DFT results

[HSE06] Ti3Au2NiInAl2 (Amm2, no. 38): cell volume V = 290.3 Å³, number of formula units Z = 2
[PBEsol+D3(BJ)] BaCa3O4 (Cmmm): cell volume V = 238.7 Å³, number of atoms in the cell = 16, volume per atom = 14.92 Å³
[PET-OMat-S (machine-learned potential)] Rb2MgFeH6 (P-3m1, no. 164): cell volume V = 155.7 Å³, number of formula units Z = 1
[r2SCAN+rVV10] Tl2PbCl6 (P-3m1) (remark: doubtful: it relaxed to a cell whose proportions differ from the given one's by over 8%): cell volume V = 246.8 Å³, number of formula units Z = 1, volume per atom = 27.43 Å³
[r2SCAN+U+rVV10] CrRuF8 (P-1, no. 2): cell volume V (40 atoms) = 504.4 Å³
[r2SCAN+rVV10] SrCr4Se8 (R-3m, no. 166): cell volume V (hexagonal axes, 39 atoms) = 964.9 Å³
[r2SCAN] CsNa2ScP2O8 (P-3m1, no. 164): cell volume V = 191.5 Å³, number of atoms in the cell = 14, volume per atom = 13.68 Å³
[vdW-DF-cx] cubic KPbCl3: cell volume V (Z = 1) = 173.3 Å³
[r2SCAN+rVV10] ZrCl2 (zirconium dichloride) (C2/m, no. 12): cell volume V (12 atoms) = 267.4 Å³
[HSE06] NbRuO4 (Cmmm): cell volume V = 132.5 Å³, number of atoms in the cell = 12
[SevenNet-0 (machine-learned potential)] Hf3Zr2Co2 (C2/m, no. 12): cell volume V (Z = 2) = 265.3 Å³, volume per atom = 18.95 Å³
[r2SCAN] BaLaFeSnO6 (Pc, no. 7) (remark: not the ground state): cell volume V (Z = 2) = 264.6 Å³
[GFN1-xTB (tight binding)] SnGe3 (R-3m, no. 166): cell volume V (hexagonal axes) = 632.3 Å³, number of formula units Z = 6
[vdW-DF2] BaAg2SnS4 (I222, no. 23): cell volume V = 450.4 Å³, number of atoms in the cell = 16
[rev-vdW-DF2] Ge2VSbTe5 (P3m1): cell volume V (9 atoms) = 249.8 Å³, volume per atom = 27.76 Å³
[r2SCAN] Sr3Au2Al7 (R-3m, no. 166): cell volume V (hexagonal axes) = 781.9 Å³, number of atoms in the cell = 36, volume per atom = 21.72 Å³
[r2SCAN] ScAc3O6 (R3, no. 146): cell volume V (hexagonal axes) = 507.3 Å³, number of atoms in the cell = 30, volume per atom = 16.91 Å³
[PBEsol] body-centered tetragonal indium: cell volume V (2 atoms) = 51.11 Å³, volume per atom = 25.55 Å³
[LDA] AgAlGeS4 (I-4, no. 82): cell volume V (14 atoms) = 287.2 Å³
[r2SCAN] Rb2Cd2SbBi (P4mm, no. 99): cell volume V = 212.6 Å³, number of formula units Z = 1
[PET-OMAD-S (machine-learned potential)] Ba2Pt2SnSbGe4 (Amm2, no. 38): cell volume V (Z = 2) = 460.2 Å³
[r2SCAN] AgAuSiSSe2 (P21) (remark: doubtful: the cells may differ in a second way, such as a distortion that only some of them made, so their differences needn't come from the stated change): cell volume V = 311.9 Å³, number of formula units Z = 2
[r2SCAN+U+rVV10] TlMoHCl6 (P1, no. 1): cell volume V (9 atoms) = 229.3 Å³, volume per atom = 25.48 Å³
[optB86b-vdW] RuBr2 (ruthenium(II) bromide) (P-3m1, no. 164): cell volume V (Z = 1) = 68.52 Å³